Simulation summary

Ti4GeN2 [Cmcm], Pb-on-Ti substitution (14-fold site), on 1 of 24 sublattice sites by DFT (r2SCAN) → lattice constant a 3.139 Å, lattice constant b 10.30 Å, lattice constant c 10.92 Å, mean distance from the doped site to its 2 nearest neighbours 2.420 Å, change in volume per atom 2.487 %
Bi2Te3-type In2Te3 [R-3m], uniaxially strained by +3% along [11-20] by optB88-vdW (remark: doubtful: the result may owe much to the strain of another method's geometry) → density of states within about 0.2 eV of the Fermi level 0.305 states/eV per atom
CuAmOSe [P4/nmm] by DFT (r2SCAN) → electrons per atom (filled shells, O 2p) 4.7, band centre from the Fermi level (filled shells, O 2p) -4.14 eV, electrons per atom (filled shells, Se 4p) 4.7, band centre from the Fermi level (filled shells, Se 4p) -3.81 eV
Zr2NiZn6 [P-3m1] by DFT (r2SCAN) → states at the Fermi level per eV per atom of its element (Zr 4d) 1.14, states at the Fermi level per eV per atom of its element (Ni 3d) 0.81, states at the Fermi level per eV per atom of its element (Zn 3d) 0.013
Na6Po2O [P-3m1] by DFT (r2SCAN) → formation energy -1.09 eV/atom
CsRbCa2AsSb [P4mm] by hybrid DFT (HSE06) (remark: doubtful: it includes the strain energy of another functional's geometry) → energy of mixing from Cs2Ca2AsSb and Rb2Ca2AsSb in the P4mm structure 2.428 meV/atom
Hf3WO8 [P-4m2] by SevenNet-0 (machine-learned potential) → volume 11.1 Å³/atom
CaAu2O4 [I41/a], Li on Ca's site, in equilibrium with the phases into which the crystal would decompose by r2SCAN with HSE06 band edges (remark: further charges may be stable) → formation energy with Fermi level at valence band top (charge 0) 3.01 eV, formation energy with Fermi level at valence band top (charge -1) 3.67 eV
ScGaGe [Cmcm] by DFT (r2SCAN) → bulk modulus 87 GPa
Zr4AuAlN2 [P-6m2] by DFT (r2SCAN) → states at the Fermi level 0.41 per eV per atom
Pt2GaSn [Pnma] by DFT (r2SCAN) → plasma frequency 5.50 eV, rms Fermi velocity 7.85 ×10⁵ m/s, resistivity times mean free path 13.9 ×10⁻¹⁶ Ω m², lowest plasma frequency 5.06 eV, highest plasma frequency 5.81 eV, resistivity times mean free path along best axis 12.0 ×10⁻¹⁶ Ω m²
CoAsS [P213], mobile holes (h⁺) by r2SCAN + spin-orbit coupling (remark: The undoped crystal's own electrons and holes change the coefficient by 10 μV/K or more up to 10¹⁸ per cm³ at 900 K, and the second set's often at heavier doping and lower temperature too. Those values hang on the gap, and on giving electrons and holes the same relaxation time. r2SCAN usually makes a gap too narrow. HSE06 gives these bands a gap of 1.72 eV) → Seebeck coefficient at 900 K (doping 1e+18 per cm³) 503 μV/K, Seebeck coefficient at 900 K (doping 1e+19 per cm³) 564 μV/K, Seebeck coefficient at 900 K (doping 1e+20 per cm³) 374 μV/K, Seebeck coefficient at 900 K (doping 1e+21 per cm³) 186 μV/K
CaCN2 [R-3m], P on N's site, in the growth that favours it most by r2SCAN with HSE06 band edges (remark: further charges may be stable) → formation energy with Fermi level at valence band top (charge +1) 1.63 eV, formation energy with Fermi level at valence band top (charge 0) 2.52 eV
CuAu-type NiPt by DFT-LDA → volume 12.5 Å³/atom
SiSe [Imma] by r2SCAN+rVV10 → nearest neighbours (Si–Se) 2.30 Å
KSn2P2 [R-3m] by r2SCAN+rVV10 → mean Bader basin volume (K) 21.3 Å³, mean Bader basin volume (Sn) 23.7 Å³, mean Bader basin volume (P) 30.6 Å³
BeZnSi2As4 [I-4] by DFT (r2SCAN) → nearest neighbours (Be–As) 2.28 Å, nearest neighbours (Si–As) 2.36 Å, nearest neighbours (Zn–As) 2.42 Å
amorphous Al-Si-O-N (cation ratio Al:Si = 77:23, N/(N+O) = 0.5) by r2SCAN+rVV10 (remark: a learned potential made the glass) → electronic dielectric constant 3.53, static dielectric constant 9.34
HfZr3Co8 [R3m] by DFT (r2SCAN) (remark: metallic, and in good metals electrons carry most of the heat) → bulk over shear modulus 2.11, longitudinal sound speed 5.49 km/s, transverse sound speed 2.96 km/s, mean sound speed 3.30 km/s, Debye temperature 409 K, minimum lattice thermal conductivity 1.1 W/(m K)
Rb2HgSe2 [Ibam] by r2SCAN+rVV10 → hole mass (along a) 1.8 m_e, hole mass (along b) 2.6 m_e, hole mass (along c) 2.8 m_e
CrVS3 [P21/m] by DFT (r2SCAN) → volume 17.4 Å³/atom
TmAcWO6 [P312], small hole polaron by DFT (r2SCAN) → trapping energy 0.78 eV, level above valence band 2.27 eV, distortion energy 1.49 eV, hopping barrier 0.36 eV
BaSrAl2Si2 [P-3m1] by DFT (r2SCAN) → mean Bader basin volume (Ba) 29.4 Å³, mean Bader basin volume (Sr) 20.6 Å³, mean Bader basin volume (Al) 15.2 Å³, mean Bader basin volume (Si) 39.0 Å³
Y3Ir2Cu [P4/mmm] by DFT-LDA (remark: doubtful) → density of states within about 0.2 eV of the Fermi level 0.562 states/eV per atom
RuSe2 [Pa-3], Se vacancy defect, in the growth limit that most favours this defect by r2SCAN with HSE06 band edges → formation energy with Fermi level at valence band top (charge +1) 2.07 eV, formation energy with Fermi level at valence band top (charge 0) 2.83 eV, formation energy with Fermi level at valence band top (charge -1) 4.66 eV
kesterite Ag2ZnSnTe4, N-on-Te substitution, in the growth limit that most favours this defect by r2SCAN+rVV10 with HSE06 band edges → formation energy with Fermi level at valence band top (charge 0) 3.66 eV, formation energy with Fermi level at valence band top (charge -1) 3.70 eV
TlFe2S3 [P21/m], (10-1)-oriented surface, top layer Tl, then S by DFT (r2SCAN) → tensile surface stress averaged over directions -0.1 N/m
Li2BeSnS4 [I-4], same cell size and shape as Li2BeSnSe4 by DFT (r2SCAN) → static dielectric constant 8.8
NaPt2Ga2 [P4/mbm] by DFT (r2SCAN) → mean Bader charge (Na) 0.81 e, mean Bader charge (Pt) -1.05 e, mean Bader charge (Ga) 0.65 e
VPdCuP2 [Pnma] by r2SCAN+rVV10 (remark: the magnetic order is undecided) → net magnetic moment 0.00 μB/atom
Cu2ReCl6 [R-3] by r2SCAN+rVV10 → distance to the next valence band of its spin 0.00 eV
Cs2Pb3 [C2/c] by DFT (r2SCAN) → mean Bader charge (Cs) 0.68 e, mean Bader charge (Pb) -0.45 e